Calculated properties

With r2SCAN meta-GGA, we obtain for ScFe2Ge2 (space group I4/mmm) an E above hull of 20 meV/atom, a cohesive energy of 4.61 eV per atom, a density of states at the Fermi level of 0.37 per eV per atom, an unrenormalised electronic heat capacity coefficient of 4.30 mJ/(mol K²) and a mass density of 6.46 g/cm3. With r2SCAN meta-GGA, we obtain for cubic NbSi (space group P213) an E above hull of 177 meV/atom, a cohesive energy of 6.02 eV per atom, a density of states at the Fermi level of 0.41 per eV per atom, an unrenormalised electronic heat capacity coefficient of 1.92 mJ/(mol K²) and a mass density of 6.26 g/cm3. With r2SCAN+rVV10, we obtain for rhombohedral GeSb (space group R-3m) an E above hull of 99 meV/atom, a cohesive energy of 3.33 eV per atom, a density of states at the Fermi level of 0.09 per eV per atom, an unrenormalised electronic heat capacity coefficient of 0.44 mJ/(mol K²), a mass density of 5.53 g/cm3 and a formation energy E_f calculated with spin–orbit coupling (SOC) of 0.101 eV per atom. With r2SCAN meta-GGA, we obtain for tetragonal Zn2Pd6As (space group P42/mnm) an E above hull of 67 meV/atom, a cohesive energy of 3.78 eV per atom, a density of states at the Fermi level of 0.38 per eV per atom, an unrenormalised electronic heat capacity coefficient of 8.01 mJ/(mol K²) and a mass density of 10.67 g/cm3. With r2SCAN meta-GGA, we obtain for cubic In2Ni6N (space group Fm-3m) an E above hull of 16 meV/atom, a cohesive energy of 4.28 eV per atom, a density of states at the Fermi level of 0.47 per eV per atom, an unrenormalised electronic heat capacity coefficient of 9.99 mJ/(mol K²) and a mass density of 9.27 g/cm3. With r2SCAN meta-GGA, we obtain for Sc2CoNi3 (space group R-3m) an E above hull of 44 meV/atom, a cohesive energy of 4.85 eV per atom, a density of states at the Fermi level of 0.60 per eV per atom, an unrenormalised electronic heat capacity coefficient of 8.52 mJ/(mol K²) and a mass density of 6.67 g/cm3. With r2SCAN meta-GGA, we obtain for rhombohedral Zn15Ag2Zr2 (space group R-3m) an E above hull of 8 meV/atom, a cohesive energy of 2.24 eV per atom, a density of states at the Fermi level of 0.27 per eV per atom, an unrenormalised electronic heat capacity coefficient of 12.2 mJ/(mol K²) and a mass density of 8.02 g/cm3. With r2SCAN meta-GGA, we obtain for YNiAs (space group P63/mmc) an E above hull of 39 meV/atom, a cohesive energy of 5.05 eV per atom, a density of states at the Fermi level of 0.39 per eV per atom, an unrenormalised electronic heat capacity coefficient of 2.73 mJ/(mol K²) and a mass density of 6.79 g/cm3. With r2SCAN meta-GGA, we obtain for hexagonal Ti3Y (space group P63/mmc) an E above hull of 199 meV/atom, a cohesive energy of 4.34 eV per atom, a density of states at the Fermi level of 0.90 per eV per atom, an unrenormalised electronic heat capacity coefficient of 8.52 mJ/(mol K²) and a mass density of 4.60 g/cm3. With r2SCAN meta-GGA, we obtain for monoclinic Ir2RhCo (space group C2/m) an E above hull of 24 meV/atom, a cohesive energy of 6.10 eV per atom, a density of states at the Fermi level of 0.95 per eV per atom, an unrenormalised electronic heat capacity coefficient of 9.00 mJ/(mol K²), a mass density of 16.89 g/cm3 and a formation energy E_f calculated with spin–orbit coupling (SOC) of -0.007 eV per atom. With r2SCAN meta-GGA, we obtain for tetragonal InAu2LaGe (space group P4/nmm) an E above hull of 0.0 meV/atom, a cohesive energy of 4.13 eV per atom, a density of states at the Fermi level of 0.34 per eV per atom, an unrenormalised electronic heat capacity coefficient of 4.00 mJ/(mol K²), a mass density of 10.71 g/cm3 and a formation energy E_f calculated with spin–orbit coupling (SOC) of -0.742 eV per atom. With r2SCAN meta-GGA, we obtain for trigonal Ag2IrMg6 (space group P-3m1) an E above hull of 100 meV/atom, a cohesive energy of 2.73 eV per atom, a density of states at the Fermi level of 0.36 per eV per atom, an unrenormalised electronic heat capacity coefficient of 7.74 mJ/(mol K²), a mass density of 5.59 g/cm3 and a formation energy E_f calculated with spin–orbit coupling (SOC) of -0.150 eV per atom. With r2SCAN meta-GGA, we obtain for monoclinic Pd2LaCa4 (space group P21/m) an E above hull of 99 meV/atom, a cohesive energy of 3.31 eV per atom, a density of states at the Fermi level of 0.84 per eV per atom, an unrenormalised electronic heat capacity coefficient of 13.86 mJ/(mol K²) and a mass density of 4.04 g/cm3. Calculations on tetragonal AlBa3S5 (space group I4/mcm) with r2SCAN+rVV10 yield an E above hull of 88 meV/atom, a cohesive energy of 4.86 eV per atom, a density of states at the Fermi level of 0.74 per eV per atom, an unrenormalised electronic heat capacity coefficient of 15.75 mJ/(mol K²) and a mass density of 4.12 g/cm3. Calculations on monoclinic In3MgLa3 (space group C2/m) with r2SCAN meta-GGA yield an E above hull of 35 meV/atom, a cohesive energy of 3.53 eV per atom, a density of states at the Fermi level of 0.63 per eV per atom, an unrenormalised electronic heat capacity coefficient of 10.36 mJ/(mol K²) and a mass density of 5.97 g/cm3. With r2SCAN meta-GGA, we obtain for monoclinic GaPd3Mn (space group C2/c) an E above hull of 54 meV/atom, a cohesive energy of 4.22 eV per atom, a density of states at the Fermi level of 0.33 per eV per atom, an unrenormalised electronic heat capacity coefficient of 3.95 mJ/(mol K²) and a mass density of 10.04 g/cm3.